When MgIrCuZn [Pmmm] is calculated with DFT-r2SCAN, the density of states at the Fermi energy is 0.25 per eV per atom.

We ran DFT-r2SCAN on Hf4AuInC2 [P-6m2] and found that its density of states at the Fermi energy is 0.62 per eV per atom.